{"formula": "ZrTi2H4", "sg": "Fd-3m", "xc": "the RPA on formation and cohesion (on r2SCAN's orbitals)", "remark": "from hcp Zr and hcp Ti", "formation energy by the RPA [eV per atom]": -0.44}
{"formula": "Pd6SnBi2", "sg": "I4mm", "xc": "the RPA on formation and cohesion (on r2SCAN's orbitals)", "remark": "from white Sn", "formation energy by the RPA [eV per atom]": -0.42}